Computed values

LDA gives titanium(IV) oxide(B) (C2/m, #12) a volume of the conventional unit cell of 278.0 Å³ and a number of atoms in the cell of 24.
r2SCAN+rVV10 gives InIr$_{2}$Y$_{2}$ (Immm, #71) a volume of the conventional unit cell of 212.3 Å³ and a number of formula units Z of 2.
r²SCAN predicts that Pb$_{2}$NaBrF$_{4}$ (P4/mmm, #123) has a volume of the conventional unit cell (8 atoms) of 150.3 Å³.
r²SCAN predicts that Ta$_{2}$ZrC$_{3}$ (I4/mmm, #139) has a volume of the conventional unit cell of 140.5 Å³ and a number of formula units Z of 2.